rVV10 gives a neutral Bi vacancy (VBi) in BiN9 (P-1) (40-atom cell) a total spin magnetic moment of the cell of 2.98 Bohr magnetons and a largest on-site spin moment of 0.142 Bohr magnetons.
MS0 predicts that B substituting for Si in reidite (ZrSiO4) (I41/a) (1 in 10) has a total spin magnetic moment of the cell of 1 Bohr magnetons and a largest on-site spin moment of 0.190 Bohr magnetons.
DFT (r2SCAN) predicts that a neutral Au vacancy (VAu) in Sr2AuSb (Fm-3m) (32-atom cell) (remark: doubtful) has a total spin magnetic moment of the cell of 0.926 Bohr magnetons.
DFT-PBEsol gives a W atom occupying an Al lattice site (WAl) in B2 FeAl (1 in 16) (remark: doubtful) a total spin magnetic moment of the cell of 8.383 Bohr magnetons.
DFT (r2SCAN) gives a Pb atom occupying a Li lattice site (PbLi) (next to 1 As, 3 Li and 2 Sb) in ordered CsLi2As0.5Sb0.5 (Pmm2) (1 in 16) (remark: doubtful) a total spin magnetic moment of the cell of 0.497 Bohr magnetons and a largest on-site spin moment of 0.087 Bohr magnetons.
r2SCAN+D3(BJ)-ATM predicts that an As atom occupying an O lattice site (As_O) (next to 1 V) in ZrV2O7 (Pa-3) (1 in 28) has a total spin magnetic moment of the cell of 1 Bohr magnetons and a largest on-site spin moment of 0.386 Bohr magnetons.
HSEsol gives a neutral Mn-on-Ag antisite defect (MnAg) in AgMnSe2 (P-3m1) (36-atom cell) a total spin magnetic moment of the cell of 42 Bohr magnetons and a largest on-site spin moment of 4.655 Bohr magnetons.
SOGGA gives a Sb atom occupying a S lattice site (SbS) in ordered RbCuS0.5Te0.5 (Amm2) (1 in 6) a total spin magnetic moment of the cell of 0.999 Bohr magnetons and a largest on-site spin moment of 0.220 Bohr magnetons.
mBEEF gives a Bi atom occupying a Mg lattice site (BiMg) in BaMgH4 (Cmcm) (1 in 8) a total spin magnetic moment of the cell of 0.999 Bohr magnetons and a largest on-site spin moment of 0.324 Bohr magnetons.
DFT (r2SCAN) gives a Mg atom occupying a Pb lattice site (MgPb) in scrutinyite (PbO2) (12.5% Mg) a total spin magnetic moment of the cell of 2.031 Bohr magnetons and a largest on-site spin moment of 0.435 Bohr magnetons.
vdW-DF-cx gives a neutral Fe-on-I antisite defect (FeI) in K2FeO6I (Fm-3m) (40-atom cell) (remark: not the ground state) a total spin magnetic moment of the cell of 25 Bohr magnetons and a largest on-site spin moment of 3.841 Bohr magnetons.
rSCAN predicts that O substituting for N (1-fold site) in LiN3 (R-3m) (1 in 24) has a total spin magnetic moment of the cell of 1 Bohr magnetons.
r2SCAN+D4 gives As substituting for S (site 7 of 7) in MgZn6S7 (R3m) (1 in 21) a total spin magnetic moment of the cell of 1 Bohr magnetons and a largest on-site spin moment of 0.372 Bohr magnetons.
DFT (r2SCAN) gives a Zn atom occupying a Tl lattice site (ZnTl) in Fr2TlRhF6 (Fm-3m) (1 in 4) (remark: doubtful: the moment doesn't fit the electron count, so bands are partly filled on this k-mesh) a total spin magnetic moment of the cell of 0.750 Bohr magnetons and a largest on-site spin moment of 0.335 Bohr magnetons.
TASK gives a B atom occupying a C lattice site (BC) in BaZnCO3F2 (P63/m) (25% B) a total spin magnetic moment of the cell of 1.004 Bohr magnetons and a largest on-site spin moment of 0.260 Bohr magnetons.
r2SCAN+D3(BJ) predicts that Li substituting for Si in CuSiO3 (Pmma) (12.5% Li) (remark: not the ground state) has a total spin magnetic moment of the cell of 7 Bohr magnetons and a largest on-site spin moment of 0.757 Bohr magnetons.
DFT-PBEsol gives a neutral S-on-P antisite defect (SP) in Cs2NiP2S6 (P21/c) (44-atom cell) a total spin magnetic moment of the cell of 7 Bohr magnetons and a largest on-site spin moment of 1.227 Bohr magnetons.
DFT (r2SCAN) predicts that Sb substituting for Ge in MnGeN2 (Pna21) (1 in 8) has a total spin magnetic moment of the cell of 0.998 Bohr magnetons and a largest on-site spin moment of 4.079 Bohr magnetons.
MN15 gives Te substituting for I (site 2 of 2) in I (Cmcm) (1 in 32) a total spin magnetic moment of the cell of 1 Bohr magnetons and a largest on-site spin moment of 0.603 Bohr magnetons.
rVV10 gives a Ru atom occupying a Zn lattice site (RuZn) (site 2 of 4) in 8H-ZnS (1 in 24) a total spin magnetic moment of the cell of 2 Bohr magnetons and a largest on-site spin moment of 1.355 Bohr magnetons.
MS-PBEl gives a neutral In vacancy (VIn) (site 5 of 7) in ordered In0.875Ga0.125P0.875As0.125 (Pm) (32-atom cell) (remark: doubtful: the moment doesn't fit the electron count, so bands are partly filled on this k-mesh) a total spin magnetic moment of the cell of 1.399 Bohr magnetons and a largest on-site spin moment of 0.224 Bohr magnetons.